Simulation summary

With r2SCAN, we obtain for FeGeSi (Cmce) a net magnetisation of 0.00 μB per formula unit. Calculations on LiGdPtGe2 (I-4m2) with HSE06 (remark: another spin order may be lower) yield a magnetic moment of 7.14 μB per formula unit. Calculations on Fe3Rh (P4/mmm) with r2SCAN yield a net moment of 9.63 μB/formula unit. Calculations on LuZrCl7 (P2_1/m) with PBE yield a net moment m per formula unit of 0.00 Bohr magnetons. Calculations on Nb2Pt (P4_2/mnm) with r2SCAN yield a magnetic moment of 0.00 μB per formula unit. Calculations on Cs3LuCl6 (P21/c) with PBE yield a net moment of 0.00 μB/formula unit. Calculations on BaFe2Al9 (P6/mmm) with r2SCAN yield a total spin moment per formula unit of 0.00 μB. Calculations on Y5Mg (P4/mmm) with r2SCAN yield a magnetic moment of 0.00 μB per formula unit.